DFT results

rhombohedral SiI₂ [#148]; DFT (r2SCAN); formation energy: -0.4 eV atom⁻¹